## orthorhombic AsS4Y5 (space group Immm, #71)
DFT-r2SCAN results
visible light transmittance of a 10 nm film: 84 %
spectral width of the indefinite-permittivity range: 0.00 eV
⟨ε2^inter⟩ (800–2500 nm): 4.5

## KH2C10O8S4 (space group P-1)
DFT-r2SCAN results
visible light transmittance of a 10 nm film: 78 %
spectral width of the indefinite-permittivity range: 0.54 eV
⟨ε2^inter⟩ (800–2500 nm): 0.03